Calculated properties

Ga2Ru2La [I4/mmm]
functional: DFT (r2SCAN)
computed energy gap: 0.00 eV

C22H25NO5S [P1]
functional: r2SCAN+rVV10
occupation n_2p per C atom: 2.7
occupied C 2p band centre relative to the VBM: -4.64 eV
occupation n_1s per H atom: 0.7
occupied H 1s band centre relative to the VBM: -5.12 eV
occupation n_2p per O atom: 4.5
occupied O 2p band centre relative to the VBM: -3.70 eV

cinnabar-type HgSe
functional: r2SCAN and r2SCAN+rVV10
static dielectric constant: 23.0
expt.: HgSe (zinc blende, F-43m): static permittivity = 25.6 (300 K)

Au3Cu8Sc [P3m1]
functional: DFT (r2SCAN)
avg. Im ε_inter for λ from 800 to 2500 nm: 59

MoY2O5 [Pnma]
functional: r2SCAN+U
shear modulus G: 110 GPa
Young's modulus: 279 GPa
ν: 0.27
D_calc: 6.46 g/cm3
bulk modulus −V(∂P/∂V): 197 GPa
universal anisotropy index (5G_V/G_R + K_V/K_R − 6): 0.09

PbCdKRb [Ama2]
functional: r2SCAN shifted to the HSE06 gap + SOC
static refractive index n(0): 3.65
optical permittivity ε_opt: 13.3
refractive index at 589 nm: 3.12
long-wavelength Δn: 0.845
refractive-index anisotropy at 589 nm: 1.389
direct optical absorption onset E_onset at 1 μm⁻¹: 0.66 eV

Cu11Sb3 [Amm2]
functional: DFT (r2SCAN)
ratio of absorption cross-section to particle volume for a small sphere suspended in water at wavelengths of 400 to 700 nm: 14 μm²/μm³
ratio of absorption cross-section to particle volume for a small sphere suspended in water at wavelengths of 700 to 1350 nm: 4.4 μm²/μm³

Y2LaNa3Se6 [C2/m]
functional: hybrid DFT (HSE06)
computed energy gap: 2.77 eV

In2HgCu2S5 [Cm], n-type carriers
functional: HSE06 + SOC
S (300 K, doping 1e+18 cm⁻³): -230 μV K⁻¹
S (300 K, doping 1e+19 cm⁻³): -83 μV K⁻¹
S (300 K, doping 1e+20 cm⁻³): -24 μV K⁻¹

KIn3Cr2O14H6 [R-3m]
functional: r2SCAN shifted to the HSE06 gap
direct optical absorption onset E_onset at 1 μm⁻¹: 4.09 eV
computed blueshift of the absorption onset from the bandgap: 0.02 eV
direct optical absorption onset E_onset at 10 μm⁻¹: 4.37 eV
α_direct at λ = 589 nm: 0.00 per μm
theoretical maximum power conversion efficiency of a 0.5 μm thick solar cell from direct absorption: 0.0 %

Au4MnY [P4/mmm]
functional: hybrid DFT (HSE06)
remark: doubtful: it includes the strain energy of another functional's geometry
formation energy per atom: -0.57 eV atom⁻¹

Al2S2Se [Immm]
functional: rev-vdW-DF2
average electron effective mass: 0.50 m_0